Q: What does GGA-PBEsol give for Ba2SrMg2Bi4 (C2/m) (remark: without LO-TO splitting)?
A: The top zone-centre optical mode is 217 1/cm.

Q: What does r2SCAN+rVV10 with HSE06 band edges give for P-43m Cu3TaS4(110) on R-3c Ga2O3(01-12)?
A: The valence band offset ΔE_v (positive if lower in the substrate) is 2.53 eV and the conduction band offset ΔE_c (positive if lower in the substrate) is 0.74 eV.

Q: What does r2SCAN+rVV10 give for AlGaSr₂Se₅ (Cmc2₁) (T = 300 K)?
A: The median speed of heat-carrying phonons along the lowest-κ direction is 1.5 km s⁻¹ and the median lifetime of heat-carrying phonons along the direction of lowest thermal conductivity is 9.4 ps.

Q: What does r²SCAN give for RhCoLa₂Ge₄ (Amm2)?
A: The modulus of rigidity is 47.6 GPa, the modulus of elasticity is 123 GPa, the Poisson's ratio ν is 0.29, the crystal density is 7.58 g/cm^3, the bulk modulus under hydrostatic loading is 95.8 GPa and the Ranganathan–Ostoja-Starzewski anisotropy index is 0.18.

Q: What does r²SCAN give for V2RuSi (Ama2)?
A: The partial DOS of V 3d states at E_F per eV and V atom is 0.74, the partial DOS of Ru 4d states at E_F per eV and Ru atom is 0.43 and the partial DOS of Si 3p states at E_F per eV and Si atom is 0.11.

Task: estimate the r²SCAN result for Al₂La₃Ge₂ (Immm) (spin-paired calculation).
Answer: bulk modulus K 62 GPa

Task: estimate the r²SCAN result for AuPt₂Ca₃ (P4/mmm).
Answer: imaginary part of the interband dielectric function at 0.5 eV 17, imaginary part of the interband dielectric function at 0.75 eV 14, imaginary part of the interband dielectric function at 1 eV 21, imaginary part of the interband dielectric function at 1.25 eV 37, imaginary part of the interband dielectric function at 1.5 eV 39 and imaginary part of the interband dielectric function at 2 eV 12

Q: What does MACE-MPA-0 (machine-learned potential) give for CrHfZrSe (Pmma) (superlattice period 2 + 2)?
A: The formation energy per atom is -0.31 eV atom⁻¹.